Compound & Symmetry & Theory & Density of states at the Fermi level [per eV per atom] \\
\hline
tetragonal SrY$_{4}$Ag$_{5}$ & P4/mmm & DFT (r2SCAN) & 0.62 \\
hexagonal CoIr & P$\bar{6}$m2 & DFT (r2SCAN) & 0.72 \\
monoclinic Ca$_{2}$Mn$_{2}$Ge$_{2}$N & C2/m & DFT (r2SCAN) & 0.24 \\
Fe2Rh6B & Fm-3m & DFT (r2SCAN) & 0.61 \\
hexagonal Sc$_{3}$MnAl$_{3}$Sn$_{2}$ & P$\bar{6}$2m & DFT (r2SCAN) & 0.53 \\
tetragonal ScTi$_{2}$Pt$_{9}$ & P4/mmm & DFT (r2SCAN) & 0.31 \\
hexagonal PdCd$_{2}$In & P6$_{3}$/mmc & DFT (r2SCAN) & 0.25 \\
cubic TiFeAl$_{2}$ & F$\bar{4}$3m & DFT (r2SCAN) & 0.15 \\
orthorhombic Ca$_{3}$Cu$_{6}$As$_{5}$ & Pmmn & DFT (r2SCAN) & 0.28 \\
cubic SmTl$_{3}$ & Pm$\bar{3}$m & DFT (r2SCAN) & 0.47 \\
CaMg3In2 & C2/m & DFT (r2SCAN) & 0.36 \\
tetragonal Li$_{4}$Cu$_{2}$GaGe & P$\bar{4}$m2 & DFT (r2SCAN) & 0.26 \\
tetragonal Bi$_{2}$AuO$_{5}$ & P4/ncc & DFT (r2SCAN) & 0.44 \\
tetragonal CePdAl$_{3}$ & - & DFT (r2SCAN) & 0.72 \\
tetragonal LaMg$_{2}$Cu$_{2}$ & I4/mmm & DFT (r2SCAN) & 0.66 \\
hexagonal RhIrZn$_{4}$Si$_{2}$ & P$\bar{6}$m2 & DFT (r2SCAN) & 0.16 \\
orthorhombic Sc$_{4}$HfAs$_{5}$ & Immm & DFT (r2SCAN) & 0.20 \\
Ba2MgIn6 & P-3m1 & DFT (r2SCAN) & 0.44 \\
tetragonal MgCo$_{3}$Al$_{2}$ & P4/mmm & DFT (r2SCAN) & 0.32 \\
orthorhombic Ce$_{3}$Ni$_{4}$Si$_{4}$ & Immm & DFT (r2SCAN) & 0.91 \\
orthorhombic TbOsB$_{4}$ & Pbam & DFT (r2SCAN) & 0.13 \\
hexagonal Mn$_{4}$AlSnC$_{2}$ & P$\bar{6}$m2 & DFT (r2SCAN) & 0.51 \\
orthorhombic NaCu$_{3}$F$_{6}$ & Cmmm & r²SCAN+U & 0.44 \\
orthorhombic ordered ZnIn$_{0.5}$Ga$_{2.5}$ & Immm & DFT (r2SCAN) & 0.33 \\